| compound | space group | case | theory | remark | result |
|---|---|---|---|---|---|
| HgZnTe2 | Pmn21 | - | r2SCAN with spin–orbit coupling | The undoped crystal's own electrons and holes change the coefficient by 10 μV/K or more up to 10¹⁸ per cm³ at 600 K and up to 10¹⁹ at 900 K, and the second set's often at heavier doping and lower temperature too. Those values, of which some even have their sign reversed, hang on the gap, and on giving electrons and holes the same relaxation time. r2SCAN usually makes a gap too narrow. HSE06 gives these bands a gap of 0.72 eV | intrinsic Seebeck coefficient along the c axis at room temperature -547 uV/K; intrinsic Seebeck coefficient along the c axis at 600 K -283 uV/K; intrinsic Seebeck coefficient along the c axis at 900 K -193 uV/K |
| Nb3RhTa4 | P4/mmm | - | r2SCAN meta-GGA | - | unscreened free-electron (Drude) plasma energy 5.88 eV; smallest principal value of unscreened ħω_p 4.46 eV; energy of the lowest plasmon mode 21.82 eV; −Re(ε)/Im(ε) at a wavelength of 633 nm 0.58; total solar absorptance of an opaque surface 32 %; visible light transmittance of a 10 nm film 24 % |
| S2V | P6_3/mmc | on the lattice of NbS2 | HSE06+D3(BJ) | - | calculated bandgap 0.0 eV |
| Ca2Cu3 | Cmcm | - | r2SCAN, intrinsic part, bands filled at 300 K | - | intrinsic spin Hall conductivity calculated with r²SCAN 26 ħ/e S/cm |
| AgCoO2 | P6_3/mmc | Cd atom occupying an Ag lattice site, site 2a at 0 0 0 | HSE06 hybrid DFT | further charges may be stable | (1+/0) defect level above the top of the valence band 1.96 eV; (1+/0) defect level below the bottom of the conduction band 0.80 eV |
| double perovskite GdNbO6Sr2 | - | at 300 K | r2SCAN meta-GGA | - | lattice contribution to the thermal conductivity parallel to a 2.4 W/(m K); phonon thermal conductivity along b 2.4 W/(m K); c-axis phonon thermal conductivity k_ph 2.3 W/(m K) |
| AgScZr2 | Pmma | - | r2SCAN meta-GGA | metallic, and in good metals electrons carry most of the heat | ratio of bulk modulus to shear modulus 2.77; P-wave velocity V_P 4.55 km s⁻¹; transverse speed of sound 2.24 km s⁻¹; average sound velocity 2.52 km s⁻¹; Debye temperature 268 K; minimum lattice thermal conductivity 0.64 W/(m K) |
| Sb2Se3 | C2/m | Fe atom occupying a Sb lattice site, site 4i at 0.3 0 0.86 | r2SCAN+rVV10 with HSE06 band edges | - | ZPL energy for hole capture by the -1 charge state 0.50 eV; relaxation energy E_rel (hole capture, initial charge -1) 0.16 eV; ⟨ħω⟩ (h⁺ capture, initial q = -1) 19 meV; lower limit on the Huang–Rhys factor for hole capture by a center of charge -1 8.1; ΔE_b (classical, nonradiative hole capture, q = -1) 0.19 eV; photoluminescence peak energy for radiative recombination of a valence-band hole with the defect in charge state -1 0.34 eV |
| CCl2F2 | Fdd2 | at 6 GPa | MACE-MPA-0+D3(BJ) (machine-learned potential) | doubtful: it relaxed to a cell whose proportions differ from the given one's by over 8%; without LO-TO splitting | ω_max(Γ) 1068 cm-1 |
| Bi2Cu2O2SeTe | P4mm | hole carriers | HSE06 with spin–orbit coupling | - | thermoelectric power (TEP) at 600 K with doping of 1e+18 per cubic centimetre 12 uV/K; thermoelectric power (TEP) at 600 K with doping of 1e+19 per cubic centimetre 229 uV/K; thermoelectric power (TEP) at 600 K with doping of 1e+20 per cubic centimetre 280 uV/K; thermoelectric power (TEP) at 600 K with doping of 1e+21 per cubic centimetre 98 uV/K |
| HfNi4Zr | F-43m | - | RPA@r2SCAN | - | formation enthalpy -0.4 eV/atom |
| C8H10CuNS | R3 | - | r2SCAN+rVV10 | - | ratio of bulk modulus to shear modulus 2.16; P-wave velocity V_P 3.33 km s⁻¹; transverse speed of sound 1.78 km s⁻¹; average sound velocity 1.99 km s⁻¹; Debye temperature 278 K; minimum lattice thermal conductivity 0.84 W/(m K) |